Computed values

At the r2SCAN+rVV10 level, Fm-3m Ag(110) on R-3m SrZrN2(10-14) (remark: this method failed a lab check: work of separation) shows a W_sep of 1.04 J/m².
At the r2SCAN+U level, monoclinic F₆MnTlV (space group C2, No. 5) shows an effective mass of electrons of 36.00 m0.
At the DFT-r2SCAN level, tetragonal CeMgP₂Pd₅ (space group P4/mmm, No. 123) shows a R(450 nm) of 51 %, a R(550 nm) of 59 %, a R(633 nm) of 64 % and a R(650 nm) of 65 %.
At the r2SCAN+rVV10 level, monoclinic MnS₆Ta₂ (space group C2/m, No. 12) (T = 600 K) shows a size of cubic forces relative to harmonic forces in per cent for classical thermal motion of 20, a percentage contribution of four-phonon processes to the scattering of heat-carrying phonons of 7 and a coherence contribution to lattice thermal conductivity in percent of 2.
At the the study of a defect in HSE06 (with r2SCAN+rVV10's lattice and size correction) level, the Se vacancy in orthorhombic arsenic selenide (space group Pna2₁, No. 33) shows a defect acceptor charge transition level (CTL) relative to EV from the HSE06 hybrid functional of 2.00 eV and a depth of the deepest anion vacancy level from the nearest band edge (HSE06) of 0.28 eV.
At the r2SCAN+U level, NaCrGe2O6 (space group C2/c) shows a mean onsite force constant of the sodium atoms of 52 N/m, a mean onsite force constant of the chromium atoms of 344 N/m, a mean onsite force constant of the germanium atoms of 591 N/m and a mean onsite force constant of the oxygen atoms of 279 N/m.
At the DFT-r2SCAN level, cubic AuBa₂LaO₆ (space group Fm3̄m, No. 225) (remark: has imaginary modes; without LO-TO splitting) shows a top zone-centre optical mode of 703 1/cm.
According to r2SCAN+U+rVV10, monoclinic Bi₂F₈Ni (space group C2/m, No. 12) has an elastic tensor component C44 of 41.4 GPa, an elastic tensor component C55 of 34.2 GPa, an elastic tensor component C66 of 43.3 GPa, an elastic tensor component C15 of 41.4 GPa, an elastic tensor component C25 of 11.4 GPa and an elastic tensor component C35 of 21.6 GPa.
At the DFT-HSE06 level, rhombohedral Co₄Ga₃Mn (space group R3̄m, No. 166) (-1.2% (0001) biaxial strain) (remark: doubtful: the run may have ended in a false, metastable or unconverged electronic or spin state) shows a cell volume per atom of 13 Å^3/atom.
According to r2SCAN+rVV10, monoclinic AsS₂Sb₂ (space group C2/m, No. 12) has an effective electron mass at 6° to the a direction of 0.084 m0, a me* along b of 0.87 m0 and an electron effective mass at 6° from the normal to the ab plane of 1.1 m0.
According to DFT-r2SCAN, Ti3PtC2 (space group P63/mmc) has a DOS within ~0.4 eV of EF of 0.521 states/eV per atom.
At the DFT-r2SCAN level, tetragonal In₃Rb₂ (space group I4/mmm, No. 139) shows a hull distance of 0.0 meV atom⁻¹, an energy of cohesion of 2.01 eV atom⁻¹ and a volumetric mass density of 4.49 g/cc.
According to DFT-r2SCAN, orthorhombic LaSnZr₂ (space group Cmcm, No. 63) has a magnetic moment per atom of 0.1 Bohr magnetons per atom.
According to DFT-HSE06, rhombohedral Lu₂PtRu₃ (space group R3̄m, No. 166) has a wavenumber of the lowest-lying optical phonon at the Brillouin zone centre (negative if imaginary) of 80.41 1/cm.
At the DFT-r2SCAN level, rhombohedral Ge₃LiSbTe₅ (space group R3m, No. 160) shows a volumetric mass density of 5.82 g/cc, a ΔE vs. competing phases of 50 meV atom⁻¹ and an energy of cohesion of 2.92 eV atom⁻¹.
At the DFT-r2SCAN level, BaRhGa2 (space group Pmmn) shows an electric field gradient Vzz at Ba of 10.6 ×10²¹ V/m², a (Vxx − Vyy)/Vzz at the Ba site of 0.90, a magnitude of CQ(Ba) of 60.6 MHz, a maximum barium nuclear quadrupole resonance (NQR) frequency of 34.1 MHz, an electric field gradient Vzz at Rh of 2.82 ×10²¹ V/m² and a (Vxx − Vyy)/Vzz at the Rh site of 0.77.
At the DFT-PBEsol level, Ba4SiGeO4Se4 (space group Pm) (remark: without LO-TO splitting) shows a top zone-centre optical mode of 865 1/cm.
At the r2SCAN+rVV10 level, CdO(100) with a MoP(101̄0) overlayer shows a shortest interatomic distance across the interface of 1.73 angstrom and a dipole-induced potential shift at the interface of 2.23 eV.
According to DFT-r2SCAN, orthorhombic NiPdTe (space group Pnma, No. 62) has a 400–700 nm absorption cross section per volume of a sphere in water in the small-particle limit of 20 μm²/μm³ and a 700–1350 nm absorption cross section per volume of a sphere in water in the small-particle limit of 5.2 μm²/μm³.
At the PET-OMAD-S (machine-learned potential) level, orthorhombic AlN₃Sc₂ (space group Pmmm, No. 47) shows a bulk modulus of 214 GPa.
At the r2SCAN+rVV10 with HSE06 band edges level, a Ni(111)/GeS(100) stack (remark: this method failed a lab check: a barrier's change between two metals on one substrate) shows a Schottky barrier Φn of 0.64 eV and a Schottky barrier Φp of 1.05 eV.
At the DFT-r2SCAN level, trigonal Al₂Cu₃Pt₄ (space group P3̄m1, No. 164) shows a platinum 5d occupation number per atom of 9.1, a DOS-weighted average of E − EF over occupied Pt 5d states of -3.80 eV, a copper 3d occupation number per atom of 9.8, a DOS-weighted average of E − EF over occupied Cu 3d states of -2.76 eV, an aluminum 3p occupation number per atom of 2.3 and a DOS-weighted average of E − EF over occupied Al 3p states of -4.82 eV.
At the DFT-r2SCAN level, orthorhombic ordered Ta₁.₅Nb₁.₅Ru (space group Immm, No. 71) shows a R(450 nm) of 55 %, a R(550 nm) of 57 %, a R(633 nm) of 59 % and a R(650 nm) of 60 %.
At the DFT-HSE06 level, Te substituting for Se (site 1 of 3) in Cu3SbSe4 (space group Pmn21) (1 in 16) (remark: doubtful: it includes the strain energy of another functional's geometry) shows an energy of substitution of 0.4 eV.
At the DFT-r2SCAN level, HgBeSe2 (space group I-42d) shows an effective hole mass parallel to the ab plane of 0.75 m0 and a mh* along c of 0.59 m0.
According to r2SCAN+U, monoclinic F₄RbV (space group C2/c, No. 15) has a cell volume per atom of 15 Å^3/atom.
At the r2SCAN with HSE06 band edges level, Mo replacing vanadium in monoclinic O₉V₂Zn₄ (space group P2₁, No. 4) (2a site at (0.04, 0.7, 0.56)) (remark: further charges may be stable) shows an emission bandwidth at 300 K for hole capture by a center of charge 0 of 0.62 eV.
According to r2SCAN+U+rVV10, monoclinic Br₅ClK₂Mo (space group C2, No. 5) has an average Bader volume of K of 22.7 Å^3, an average Bader volume of Mo of 13.3 Å^3, an average Bader volume of Br of 36.0 Å^3 and an average Bader volume of Cl of 31.8 Å^3.
According to r2SCAN+SOC, tetragonal Au₆CdPd (space group I4/mmm, No. 139) has a cell volume per atom of 17 Å^3/atom.
According to DFT-r2SCAN, AgGa3 (space group Pm-3m) has a D(EF) of 0.41 per eV per atom.
According to DFT-r2SCAN, triclinic HfNbZr₃ (space group P1̄, No. 2) has a D(EF) of 1.17 per eV per atom.
At the DFT-r2SCAN level, orthorhombic Cu₅YZn₇ (space group Imm2, No. 44) shows a spectral position of the reflectivity minimum of 400 nm and a reflectivity at the dip wavelength of 46 %.